DFT results

La4Ni6Au2SiGe7 in I-42m by DFT-PBEsol -> volume of the unit cell (40 atoms) 693.9 Å³
Ag2NiSn in P4/nmm by DFT-HSE06 (remark: doubtful: it relaxed to a cell whose proportions differ from the given one's by over 8%) -> conventional cell volume 133.4 Å³, number of atoms in the cell 8, volume per atom 16.68 Å³
LiNbMoO6 in Pc by DFT-r2SCAN -> unit-cell volume (18 atoms) 204.5 Å³, volume per atom 11.36 Å³
InGaAl2N4 in Cm by DFT-PBE -> volume of the conventional unit cell 194.2 Å³, number of formula units Z 2
Sc4RuCo in I422 by DFT-HSE06 -> conventional cell volume (Z = 2) 230.5 Å³
lutetium oxyhydride in Pnma by DFT-r2SCAN -> unit cell volume 138.6 Å³, number of formula units Z 4
Sr3Bi2O in Cmcm by r2SCAN+D3(BJ) -> cell volume 731.3 Å³, number of atoms in the cell 24
LaPdAs in P63/mmc by DFT-r2SCAN -> cell volume V (Z = 2) 134.5 Å³, volume per atom 22.41 Å³
Y3CoPd in C2/m by DFT-r2SCAN -> cell volume 472.0 Å³, number of atoms in the cell 20
BaAg2GeS4 in I-42m by DFT-r2SCAN -> volume of the unit cell (16 atoms) 378.5 Å³
C7Sn in Cm by DFT-PBEsol -> volume of the unit cell 164.9 Å³, number of atoms in the cell 16
CaNiPb in P4/nmm by PET-OMat-S (machine-learned potential) -> volume of the unit cell (Z = 2) 142.8 Å³
CdAu2GeTeSe3 in Cm by r2SCAN+rVV10 -> unit cell volume (16 atoms) 423.2 Å³, volume per atom 26.45 Å³
HfSn2S3Se3 in Cm by rev-vdW-DF2 -> unit cell volume 442.7 Å³, number of atoms in the cell 18
CdLaZnIn2 in I4mm by AM05 -> unit cell volume (Z = 2) 235.9 Å³
BiAgSe2 in P-42_1m by DFT-PBEsol -> cell volume V (Z = 2) 207.5 Å³